Q: What does HSE03 give for Ba6MgAg in I4/mmm?
A: The conventional cell volume is 845.4 Å³ and the number of formula units Z is 2.

Task: estimate the mBEEF result for Ti$_{2}$ZrNi in P4/mmm.
Answer: volume of the unit cell 65.58 Å³ and number of formula units Z 1

Q: What does HSE06 give for Li3Zr4Ni4In3Pb in R3m?
A: The unit-cell volume (hexagonal axes, Z = 3) is 741.6 Å³.

Q: What does r²SCAN give for CoSc9Ga2Ta3Nb9O48 in P1?
A: The unit cell volume is 820.8 Å³, the number of formula units Z is 1 and the volume per atom is 11.40 Å³.

Q: What does r²SCAN give for AlF3 in P6/mmm?
A: The conventional cell volume (12 atoms) is 150.7 Å³.

Q: What does PBEsol give for Nb$_{2}$CrB$_{2}$ in P4/mbm?
A: The unit cell volume (10 atoms) is 111.9 Å³.

Task: estimate the LDA result for SiTe in P6$_{3}$/mmc.
Answer: unit cell volume (4 atoms) 93.55 Å³

Q: What does PBEsol give for Mg3Hf3Cu3Zn2In in Imm2?
A: The conventional cell volume is 403.1 Å³ and the number of atoms in the cell is 24.

Q: What does PBEsol give for Al$_{2}$Si$_{2}$O$_{7}$ in Fd$\bar{3}$m?
A: The unit-cell volume (88 atoms) is 733.2 Å³.

Task: estimate the r²SCAN result for W$_{3}$Cr$_{4}$ in I4/mmm.
Answer: cell volume 194.6 Å³, number of formula units Z 2 and volume per atom 13.90 Å³

Q: What does PBEsol give for TaNb$_{3}$As$_{2}$N$_{2}$ in Pmm2?
A: The unit-cell volume is 111.0 Å³ and the number of formula units Z is 1.

Task: estimate the HSE06 result for CdZn$_{4}$O$_{5}$ in Pna2$_{1}$.
Answer: unit cell volume 507.6 Å³ and number of atoms in the cell 40

Q: What does r²SCAN give for NaO2Cl in C2/c?
A: The unit cell volume (Z = 4) is 235.6 Å³.

Task: estimate the r2SCAN+D3(BJ)-ATM result for ZrTe in P$\bar{6}$m2.
Answer: volume of the conventional unit cell 47.88 Å³, number of formula units Z 1 and volume per atom 23.94 Å³

Task: estimate the RPBE result for Pb$_{2}$ZrTiO$_{6}$ in I4/m.
Answer: conventional cell volume (20 atoms) 274.5 Å³

Task: estimate the r²SCAN result for RbBa2Zr2N4F in I4/mmm.
Answer: volume of the conventional unit cell 391.6 Å³ and number of formula units Z 2

Task: estimate the r²SCAN result for Mg$_{2}$MnPd$_{3}$ in C2/m.
Answer: unit-cell volume (24 atoms) 369.8 Å³

Q: What does PBEsol give for Ba$_{3}$SrZn$_{2}$Bi$_{2}$Sb$_{2}$ in Pm?
A: The unit cell volume is 347.5 Å³ and the number of atoms in the cell is 10.

Task: estimate the r²SCAN result for NaAlSe$_{2}$ in I$\bar{4}$2d.
Answer: unit cell volume 418.7 Å³, number of formula units Z 4 and volume per atom 26.17 Å³

Q: What does r²SCAN give for CaMn$_{2}$NAs in Cmcm (remark: not the ground state; doubtful: it relaxed to a cell whose proportions differ from the given one's by over 8%)?
A: The unit cell volume is 306.1 Å³ and the number of formula units Z is 4.

Q: What does PBEsol give for Rh$_{4}$Ni$_{3}$ in Cm?
A: The conventional cell volume is 172.1 Å³, the number of formula units Z is 2 and the volume per atom is 12.29 Å³.

Task: estimate the r²SCAN result for Sr2PdGe in Amm2.
Answer: volume of the unit cell (8 atoms) 232.0 Å³

Task: estimate the r²SCAN result for Fe$_{2}$Cu$_{2}$Ga in R$\bar{3}$m.
Answer: unit-cell volume (hexagonal axes) 183.3 Å³, number of atoms in the cell 15 and volume per atom 12.22 Å³

Q: What does EAM (force field) give for TiAl in P$\bar{6}$m2?
A: The unit-cell volume is 35.23 Å³, the number of atoms in the cell is 2 and the volume per atom is 17.61 Å³.

Q: What does PBE give for TaNb$_{5}$N$_{6}$ in P$\bar{6}$2m?
A: The unit cell volume is 131.3 Å³ and the number of formula units Z is 1.

Task: estimate the r2SCAN+rVV10 result for Nowotny–Juza LiMgAs.
Answer: volume of the unit cell 232.4 Å³, number of formula units Z 4 and volume per atom 19.37 Å³

Q: What does PBE+D3(BJ) give for Ga$_{2}$TeSe in P$\bar{6}$m2?
A: The conventional cell volume is 216.6 Å³ and the number of formula units Z is 2.

Q: What does r²SCAN give for quartz-type GaPO$_{4}$?
A: The unit cell volume is 230.9 Å³, the number of formula units Z is 3 and the volume per atom is 12.83 Å³.

Task: estimate the optB86b-vdW result for HfSnN$_{2}$ in R3m.
Answer: cell volume V (hexagonal axes) 178.8 Å³ and number of formula units Z 3

Q: What does r²SCAN give for Cu2CdGeSeS3 in P1, No. 1?
A: The conventional cell volume (Z = 1) is 165.0 Å³ and the volume per atom is 20.63 Å³.

Task: estimate the Buckingham (force field) result for brookite TiO2 in Pbca.
Answer: cell volume 253.6 Å³, number of atoms in the cell 24 and volume per atom 10.57 Å³

Task: estimate the r²SCAN result for Ti$_{2}$Nb$_{3}$Mo$_{4}$ in I4/mmm.
Answer: unit-cell volume (Z = 2) 295.4 Å³